When amorphous Ti74Nb20Si6 oxide is calculated with r2SCAN+rVV10 (remark: a learned potential made the glass; this method failed its lab check; its conductivities tend to be low), the Allen-Feldman thermal conductivity (100 K) is 0.493 W/(m K), the Allen-Feldman thermal conductivity (150 K) is 0.715 W/(m K), the Allen-Feldman thermal conductivity (200 K) is 0.877 W/(m K), the Allen-Feldman thermal conductivity (250 K) is 0.993 W/(m K), the Allen-Feldman thermal conductivity (400 K) is 1.19 W/(m K) and the Allen-Feldman thermal conductivity (500 K) is 1.25 W/(m K).
When Pd4Pt (R-3m, no. 166) is calculated with r2SCAN + SOC, the magnetic anisotropy constant is 2.54 MJ/m³, the magnetic anisotropy energy is 0.24 meV per magnetic atom, the magnetic hardness parameter is 6.37, the bound on the energy product is 16 kJ/m³ and the spin magnetisation is 0.28 T.
We ran r2SCAN+rVV10 on NbRhTe4 (Pmn21) and found that its states at the Fermi level is 0.14 per eV per atom.
We ran WC on CdZn5S6 (R3) (+3% uniaxial strain along [11-20]) and found that its hole mass (harmonic mean over directions) is 0.434 m_e.